DFT results

formula; symmetry; case; method; diffusion barrier along a path using only the mobile ion's own lattice sites [eV]
stannite Cu2CdSnSe4; I-42m; Cu migration by the vacancy mechanism, path: the easiest; r²SCAN on a learned potential's paths; 1.08